Computed values

compound & symmetry & case & theory & remark & result \\
\hline
CaW(PO4)2 & No. 12 & - & r2SCAN+U shifted to the HSE06 gap & - & calculated onset above band gap 1.65 eV; onset of direct absorption at 10 per μm 4.15 eV; direct absorption at 589 nm 0.062 per μm; efficiency of an ideal solar cell 0.5 μm thick by direct absorption 1.5 % \\
ordered Sn0.5Ge0.5Te & No. 160 & - & r2SCAN with spin–orbit coupling & The undoped crystal's own electrons and holes change the coefficient by 10 μV/K or more up to 10¹⁹ per cm³ at 300 K, up to 10²⁰ at 600 K and up to 10²⁰ at 900 K, and the second set's often at heavier doping and lower temperature too. Those values, of which some even have their sign reversed, hang on the overlap, and on giving electrons and holes the same relaxation time. r2SCAN can close a real gap. HSE06 gives these bands a gap of 0.05 eV & undoped conductivity over relaxation time (300 K) 4.6 ×10¹⁸ per Ω m s; undoped conductivity over relaxation time (600 K) 9.1 ×10¹⁸ per Ω m s; undoped conductivity over relaxation time (900 K) 15 ×10¹⁸ per Ω m s \\
CuHg2GaS4 & No. 82 & Cu_Hg, 2b site (0, 0, 0.5) & r2SCAN with HSE06 band edges & - & transition level above valence band (0/-1) 0.12 eV; transition level below conduction band (0/-1) 0.86 eV \\
LiLa2SbO6 & P21/c & (10-2) surface & r²SCAN & - & surface energy 1.05 J/m2 \\
MgNiPt2O6 & No. 65 & 600 K & r2SCAN+U & - & lattice thermal conductivity 13 W/(m K); isotopically pure lattice thermal conductivity 13 W/(m K); lattice thermal conductivity in 100 nm grains 7.8 W/(m K); lattice thermal diffusivity 3.7 mm²/s; isochoric heat capacity 3.55 MJ/(m³ K); heat capacity weighted anharmonic linewidth percent of frequency 2.9 \\
Cu2CoSnS4 & No. 121 & - & rVV10 & - & formation energy -0.37 eV/atom \\
Si3C & No. 115 & electrons as charge carriers & r2SCAN with spin–orbit coupling & The undoped crystal's own electrons and holes change the coefficient by 10 μV/K or more up to 10²⁰ per cm³ at 300 K, up to 10²⁰ at 600 K and up to 10²¹ at 900 K, and the second set's often at heavier doping and lower temperature too. Those values, of which some even have their sign reversed, hang on the overlap, and on giving electrons and holes the same relaxation time. r2SCAN can close a real gap. HSE06 gives these bands no gap & Seebeck coefficient at 600 K (doping 1e+18 per cm³) 34 μV/K; Seebeck coefficient at 600 K (doping 1e+19 per cm³) 33 μV/K; Seebeck coefficient at 600 K (doping 1e+20 per cm³) 21 μV/K; Seebeck coefficient at 600 K (doping 1e+21 per cm³) -38 μV/K \\
Mg5Ag6Ge & No. 71 & - & r²SCAN & - & states at the Fermi level 0.25 per eV per atom \\
Ca3Cu12PdO16 & No. 42 & - & HSE06 & - & volume 10.9 Å³/atom \\
Sr5Mn5O13 & P4/m & (110) surface & HSE06, as a correction to r2SCAN & - & surface ionisation energy by HSE06 4.22 eV; surface electron affinity by HSE06 2.24 eV \\
Y2Co4SiGe & No. 12 & (2,2) superlattice & PBEsol & - & formation energy -0.58 eV/atom \\
BaPbPCl & No. 160 & - & TM & - & hole mass (harmonic mean over directions) 1.135 m_e \\